crystal; space group; functional; result
ordered Hf0.5Zr0.5O2; Pmmn; MACE-MPA-0 (machine-learned potential); unit cell volume (12 atoms) 138.3 Å³
intermetallic PtHgIn; R3m; r²SCAN; unit cell volume (hexagonal axes, 9 atoms) 199.5 Å³
Al4Si2SeS; I-4; r²SCAN; "unit cell volume 359.3 Å³; number of formula units Z 2"
calcium lanthanum tin carbide CaLa2SnC; P4/mmm; PET-MAD-S 1.6 (machine-learned potential); "unit cell volume 135.3 Å³; number of formula units Z 1"
α-SnO; P4/nmm; PBE+D3(BJ); "unit cell volume (4 atoms) 69.54 Å³; volume per atom 17.39 Å³"
hafnium molybdenum silicide HfMoSi; Pnma; r²SCAN; unit cell volume (12 atoms) 197.2 Å³
calcium iridium silicide CaIrSi3; I4mm; PBE; unit cell volume (10 atoms) 175.8 Å³
sodium cadmium selenide Na2CdSe2; Pbcn; r²SCAN; "unit cell volume (Z = 4) 538.6 Å³; volume per atom 26.93 Å³"
sodium lead iridium hydride NaPbIrH6; F-43m; SevenNet-0 (machine-learned potential); "unit cell volume 396.3 Å³; number of atoms in the cell 36"
sodium lead manganese bromide Na2PbMnBr6; R3; r2SCAN+U+rVV10; unit cell volume (hexagonal axes, 30 atoms) 888.9 Å³
intermetallic SrZn5; P6/mmm; r²SCAN; unit cell volume (6 atoms) 109.1 Å³
AlSb; F-43m; MS2; "unit cell volume (8 atoms) 234.2 Å³; volume per atom 29.27 Å³"
NbTiCN; R3m; PBEsol; "unit cell volume (hexagonal axes) 122.5 Å³; number of atoms in the cell 12"
lanthanum bismuth aluminum oxide LaBiAl2O6; P4/mmm; PBE; "unit cell volume (10 atoms) 109.9 Å³; volume per atom 10.99 Å³"
Hf2CoPtGe2; P3m1; HISS+SOC; "unit cell volume (6 atoms) 97.29 Å³; volume per atom 16.21 Å³"
cobalt nickel silicide CoNiSi2; P21; PBE; "unit cell volume 88.98 Å³; number of atoms in the cell 8"
MgZrTeO6; P-31c; r²SCAN; unit cell volume (Z = 2) 215.8 Å³
strontium hafnium ruthenium oxide Sr2HfRuO6; I4/m; r²SCAN; "unit cell volume (20 atoms) 257.6 Å³; volume per atom 12.88 Å³"
ordered InTe0.5S0.5; Fmmm; r²SCAN; "unit cell volume (32 atoms) 965.5 Å³; volume per atom 30.17 Å³"
calcium bismuth vanadium oxide Ca3BiVO7; I4mm; PET-OMat-S (machine-learned potential); "unit cell volume 348.2 Å³; number of formula units Z 2"
intermetallic Au3Cu2Zn3; P-62m; PBEsol; unit cell volume (Z = 1) 119.9 Å³
Li3NpS4; C2/c; PBEsol; unit cell volume (32 atoms) 573.0 Å³
MoW3Si4Ge4; Immm; PBEsol; "unit cell volume 339.3 Å³; number of formula units Z 2"
MgHgSi2P4; I-4; HSE06; "unit cell volume 334.7 Å³; number of formula units Z 2"